Calculated properties

Q: What does spin-polarised G0W0@HSE06 (with PBE+U's spin-orbit coupling added) give for rhombohedral FeF3 (space group R-3c)?
A: The exchange splitting of the conduction band minimum from G0W0 on top of HSE06 including spin-orbit coupling is 0.00 eV, the E$_g$ (HSE06+G0W0+SOC) is 7.96 eV and the E(lowest empty d) − E$_{CBM}$ (G₀W₀/HSE06 + SOC) is 0.00 eV.